Computed values

formula	space group	functional	result
wurtzite zinc telluride	#186	DFT (r2SCAN)	volume of the unit cell (4 atoms) 114.3 Å³
In₂GaN₃	#36	r2SCAN+rVV10	cell volume V 334.9 Å³; number of atoms in the cell 24
LiThSb2	P4/nmm	optB86b-vdW	unit-cell volume 203.4 Å³; number of formula units Z 2; volume per atom 25.42 Å³
Pt₇ZnGe₂Bi₂	#139	DFT (r2SCAN)	cell volume V (24 atoms) 467.8 Å³